Calculated properties

BaCuN [C2/c] by r²SCAN → cell volume V (36 atoms) 743.4 Å³
CsCl-type MgPd [Pm-3m] by SCAN → cell volume V (2 atoms) 30.57 Å³
Nb2Pb [I4/mmm, tetragonal] by LDA → cell volume V 114.0 Å³, number of atoms in the cell 6
CHfNbSn [P-3m1, trigonal] by SevenNet-l3i5 (machine-learned potential) → cell volume V 135.0 Å³, number of formula units Z 2
Au8Ca3Sb [R3m, rhombohedral] by r²SCAN → cell volume V (hexagonal axes) 760.3 Å³, number of atoms in the cell 36
Hf7N8 [P-1] by r2SCAN+rVV10 → cell volume V 181.1 Å³, number of atoms in the cell 15
scheelite-type MoO4Sr [I4_1/a, tetragonal] by r2SCANh → cell volume V 349.0 Å³, number of formula units Z 4, volume per atom 14.54 Å³
AlBr8Cu2Ga [C2, monoclinic] by r²SCAN → cell volume V (24 atoms) 711.7 Å³, volume per atom 29.66 Å³
Mo2NbSe8Ta [Cm, monoclinic] by rev-vdW-DF2 → cell volume V 507.5 Å³, number of formula units Z 2, volume per atom 21.15 Å³
CTa [P6_3/mmc, hexagonal] by RPBE → cell volume V (Z = 2) 53.38 Å³
CuMo2Rh [P4/mmm, tetragonal] by PBEsol → cell volume V 55.25 Å³, number of atoms in the cell 4
Al2Co3Ir3 [P4/mmm, tetragonal] by r²SCAN → cell volume V 101.4 Å³, number of formula units Z 1